Formula & Symmetry & Method & Result & lab value \\
\hline
Os2Ir2Pt & R-3m, No. 166 & PBEsol & density 22.46 g/cm³; states at Fermi level 0.75 per eV per atom & - \\
ZrTiO4 & I41/amd & an independent-particle absorption spectrum (r²SCAN, shifted to HSE06's gap) & spread of the onset of absorption between polarisations 0.05 eV; absorption coefficient at 589 nm 0.00 per μm; birefringence at 589 nm 0.145; calculated height of the onset of absorption above the band gap 0.46 eV & - \\
Li3BiZn2O6 & C2/m & PBEsol, with the gap widened to HSE06's & electronic permittivity with the gap widened to HSE06's 3.9; static permittivity with the gap widened to HSE06's 22.9 & - \\
TiO & P6_3/mmc, No. 194 & PBEsol & density 5.671 g/cm³; mean distance to the nearest neighbour 2.136 Å; lattice constant a 2.747 Å; lattice constant c 5.721 Å; mean distance from the O site to its 6 nearest neighbours 2.136 Å & TiO (cubic, Fm-3m): density 4.93 g/cm³ \\